DFT results

At the r2SCAN+rVV10 level, Fm-3m Pt(111) on Pnma SnSe(100) (remark: this method failed a lab check: work of separation) shows a work of separation per unit area of 1.58 J/m².

At the r2SCAN+rVV10 level, Pnnm InS(100)/P2/c YTaO₄(010) shows a work of separation per unit area of 0.30 J/m², a shortest film–substrate distance of 2.22 Å and an interfacial dipole of 0.71 eV.

At the r2SCAN+rVV10 level, F-43m BeS(100) on P63/mmc LiNbO2(0001) shows a work of separation per unit area of 1.58 J/m², a shortest film–substrate distance of 1.56 Å and an interfacial dipole of 3.43 eV.

At the r2SCAN+rVV10 level, Cmcm CaPtO₃(110)/R3̄m Sr₃P₂O₈(011̄2) shows a work of separation per unit area of 1.69 J/m², a shortest film–substrate distance of 2.11 Å and an interfacial dipole of 1.99 eV.

According to r2SCAN+rVV10, P6₃/mmc Hf(0001)/R3̄m Sb(0001) has a work of separation per unit area of 1.78 J/m², a shortest film–substrate distance of 2.77 Å and a contact potential difference (CPD) of 0.36 eV.

At the r2SCAN+rVV10 level, Pnma SrCaSi(001)/P6₃/mmc MoTe₂(0001) shows a work of separation per unit area of 0.63 J/m², a shortest film–substrate distance of 3.25 Å and an interfacial dipole of -1.73 eV.

At the r2SCAN+rVV10 level, P2₁2₁2₁ Ag₂GeO₃(001)/Pm3̄m CsCl(110) shows a work of separation per unit area of 0.75 J/m², a shortest film–substrate distance of 2.48 Å and an interfacial dipole of 2.08 eV.

According to r2SCAN+rVV10, TiN(001) on B-ended MgB2(0001) (aluminium diboride structure) (remark: this method failed its lab check) has an interface separation energy of 2.69 J/m², a work of adhesion (capped at twice the metal surface energy) of 2.69 J/m² and a Young–Dupré contact angle of 59 °.

According to r2SCAN+rVV10, Fm3̄m Pt(110)/C2/m Ga₂O₃(100) (remark: this method failed a lab check: work of separation) has a work of separation per unit area of 1.09 J/m².

At the r2SCAN+rVV10 level, NiAl(110) deposited on Sr₂TiO₄(001) (remark: this method failed a lab check: a work of adhesion's change between two substrates) shows an interface separation energy of 1.16 J/m², a work of adhesion (capped at twice the metal surface energy) of 1.16 J/m² and a Young–Dupré contact angle of 115 °.

According to r2SCAN+rVV10, CuZn(110) on TiO2-ended SrTiO3(001) (cubic perovskite structure) (remark: this method failed a lab check: a work of adhesion's change between two substrates) has an interface separation energy of 0.910 J/m², a work of adhesion (capped at twice the metal surface energy) of 0.911 J/m² and a Young–Dupré contact angle of 116 °.

According to r2SCAN+rVV10, R-3c AlF3(11-20) on P21/c La2SiO5(100) has a work of separation per unit area of 1.01 J/m², a shortest film–substrate distance of 1.77 Å and an interfacial dipole of 3.18 eV.

At the r2SCAN+rVV10 level, P4̄m2 CdZnTe₂(100) [zincblende (110)]/I4mm BaSrTi₂O₆(100) [perovskite (110)] shows a work of separation per unit area of 0.66 J/m², a shortest film–substrate distance of 1.95 Å and an interfacial dipole of 1.11 eV.

At the r2SCAN+rVV10 level, Pm3̄n Cr₃Si(100)/Fm3̄m ZrN(100), fit 2 shows a work of separation per unit area of 2.88 J/m², a shortest film–substrate distance of 1.97 Å and a contact potential difference (CPD) of 1.92 eV.

At the r2SCAN+rVV10 level, R-3c Cr2O3(0001) on F-43m InP(111)B shows a work of separation per unit area of 1.19 J/m², a shortest film–substrate distance of 2.12 Å and an interfacial dipole of -0.791 eV.

At the r2SCAN+rVV10 level, P4₂/mnm SnO₂(100)/Pmn2₁ Cu₂CdSiS₄(110) shows a work of separation per unit area of 0.367 J/m², a shortest film–substrate distance of 2.18 Å and an interfacial dipole of 0.986 eV.